## WMo2S6 (P3m1)
HSE06 + SOC results
undoped conductivity over relaxation time (a, 900 K): 0.0015 ×10¹⁸ per Ω m s

## CuMn4AlSe8 (F-43m)
r2SCAN + SOC results
orbital moments (spins along a, Cu): 0.011 μB
orbital moments (spins along a, Mn): 0.015 μB

## BaCa2Te3(10-11) surface (P-3m1), terminated by half a layer of Ba over Te
r2SCAN+rVV10 results
tensile surface stress averaged over directions: 0.5 N/m

## Zr3Co8Ga (R3m)
r²SCAN results
electrons per atom (filled shells, Ga 4p): 2.6
band centre from the Fermi level (filled shells, Ga 4p): -3.60 eV

## zinc-blende BN(110)/orthorhombic BaCO3(101) stack
r2SCAN+rVV10 results
work of separation: 0.868 J/m²
shortest distance across: 1.58 Å
interface dipole: 2.85 eV

## Ta5Cr4Fe (P4/mmm)
r²SCAN results
shear modulus: 90.5 GPa
Young's modulus: 237 GPa
Poisson ratio: 0.31
density: 13.2 g/cm³
hydrostatic bulk modulus: 210 GPa
universal anisotropy index: 0.28

## Pb3GeSe4 (R3m)
r2SCAN shifted to the HSE06 gap + SOC results
refractive index at long wavelengths: 4.41
electronic permittivity: 19.4
refractive index at 589 nm: 4.72
birefringence at long wavelengths: 0.340
birefringence at 589 nm: 0.242
onset of direct absorption at 1 per μm: 0.51 eV

## Mo2Cr4Zn3C3 (C2/c)
r²SCAN results
mean Bader charge (Mo): 0.92 e
mean Bader charge (Cr): 0.91 e
mean Bader charge (Zn): -0.30 e
mean Bader charge (C): -1.53 e

## Sc4Cu2ZnGa (R-3m)
r²SCAN results
resistivity times mean free path along worst axis: 13.3 ×10⁻¹⁶ Ω m²

## cubic perovskite strontium manganite
r2SCAN+U results
mean on site force constant (Sr): 127 N/m
mean on site force constant (Mn): 353 N/m
mean on site force constant (O): 175 N/m

## YScTa2Ir4P4 (Pm)
r²SCAN results
electron effective mass: 0.23 m_e

## Rb3Al2GaBi3H3 (R3), +3% uniaxial strain along [1-100]
PBEsol results
volume: 27.6 Å³/atom

## ScRbO2 (R-3m)
PBEsol results
onset of strong absorption (10 per μm): 4.220 eV
reflectance at 589 nm: 13.31 %
refractive index at 589 nm: 2.148
extinction coefficient at 589 nm: 0.000
refractive index at 193 nm: 2.327
extinction coefficient at 193 nm: 0.552

## BiScTaO6 (P4_2nm)
HSE06 results
theoretical band gap: 0.00 eV

## BaMgPb (Pnma)
PET-OMAD-S (machine-learned potential) results
shear modulus (Hill average): 20.25 GPa
Young's modulus (Hill average): 48.88 GPa
highest zone-centre vibration of the computed cell: 197.4 cm⁻¹
Poisson's ratio (Hill average): 0.207
longitudinal speed of sound in a polycrystal: 2.949 km/s
transverse speed of sound in a polycrystal: 1.792 km/s

## AgSnGeO5 (C2/c)
r²SCAN results
electron effective mass: 10.00 m_e

## AgCuPSe4 (I-4)
r2SCAN+rVV10 results
mean on site force constant (Ag): 61 N/m
mean on site force constant (Cu): 87 N/m
mean on site force constant (P): 236 N/m
mean on site force constant (Se): 124 N/m

## Cu2GeSSe2 (Cmc2_1)
PET-MAD-S 1.6 (machine-learned potential) results
remark: without LO-TO splitting
highest zone-center phonon: 311 cm-1

## LaWFe11 (Imm2)
r²SCAN results
sizes of spin moments (with spin-orbit coupling, La): 0.30 μB
sizes of spin moments (with spin-orbit coupling, W): 0.69 μB
net spin moment (with spin-orbit coupling): 26.53 μB per formula unit

## AgMgGaSe3 (Cm), antisite Ga on the Mg sublattice (Ga(Mg)), in the growth that favours it most
r2SCAN+rVV10 with HSE06 band edges results
formation energy with Fermi level at valence band top (charge +1): -0.45 eV
formation energy with Fermi level at valence band top (charge 0): 0.81 eV
formation energy with Fermi level at valence band top (charge -1): 2.71 eV

## Bi2Ti2O7 (Fd-3m)
r²SCAN results
quadrupole coupling size (Ti): 16.1 MHz
highest NQR line (Ti): 3.46 MHz

## Pb4SnS4Se (R-3m), +1% biaxial strain in the (0001) plane
HSE06 results
theoretical band gap: 0.47 eV

## Fr2KScCl6 (Fm-3m), on the lattice of Fr2KAlCl6
HSE06 results
mean distance to the nearest neighbour: 2.784 Å
mean distance from the Sc site to its 6 nearest neighbours: 2.468 Å

## KZn4Sb3O12 (R3), at 300 K
r²SCAN results
frequency below which heat is carried (50%): 45 cm-1
frequency below which heat is carried (90%): 110 cm-1

## BaMgP2O7 (P21/c), at 300 K
r²SCAN results
lattice thermal conductivity in 100 nm grains: 1.2 W/(m K)
isochoric heat capacity: 2.02 MJ/(m³ K)

## LiPu3Cl8 (R-3m)
r2SCAN+rVV10 results
states at Fermi level with spin-orbit coupling: 0.89 per eV per atom

## 3C-Ag(100)/tetragonal NdOBr(001) stack
r2SCAN+rVV10 results
shortest distance across: 3.06 Å
interface dipole: 0.640 eV

## YMn2GeSi (I4mm)
r2SCAN+DMFT at 600 K with a fixed double counting results
magnetic ions' share of the states at the poorer edge of the gap by DMFT, taken as 0 if there is no gap or a wide band sets it: 0.00 %

## Sr3Y(BO3)3 (R-3)
r²SCAN results
elastic constant (C11): 107 GPa
elastic constant (C12): 35.1 GPa
elastic constant (C13): 30.2 GPa
elastic constant (C33): 131 GPa
elastic constant (C44): 46.2 GPa
elastic constant (C14): -6.9 GPa

## Ca5PtAg2 (Pbam)
r²SCAN results
colour CIELAB (L*): 84
colour CIELAB (a*): 1
colour CIELAB (b*): 9
colour CIELAB (C*): 9

## Mo2CrRuN4 (P-3m1), P-3m1 order with 9% unlike pairs
HSE12s results
theoretical band gap: 0.00 eV

## Ni2InS3 (P-3m1)
r²SCAN results
resistivity times mean free path along worst axis: 57.8 ×10⁻¹⁶ Ω m²